DFT results

r2SCAN, against HSE06's band edges gives Ge on P's site in BeSiAsP [Cc] an energy of the defect's acceptor level (E_VBM = 0) of 0.61 eV and a trap depth of the deepest defect level, relative to the nearest band edge of 0.61 eV. r2SCAN+rVV10, against HSE06's band edges gives C on O's site in alpha-PtO2 [P-3m1] an energy of the defect's acceptor level (E_VBM = 0) of 2.09 eV, a trap depth of the deepest defect level, relative to the nearest band edge of 0.87 eV, a peak emission energy Eem of the defect of 1.78 eV and a classical energy barrier to non-radiative capture at the defect of 2.52 eV.